r²SCAN+rVV10 predicts that CoNbO₄ in I4₁md has an E_f of -2.22 eV per atom.

r2SCAN gives Mg₆GaSn in Amm2 an E_f of -0.05 eV per atom.

r2SCAN predicts that Hf₂TaN₂ in R-3m has an E_f of -1.25 eV per atom.

r²SCAN+rVV10 gives SrCa₂BiN in P4/mmm an E_f of -1.19 eV per atom.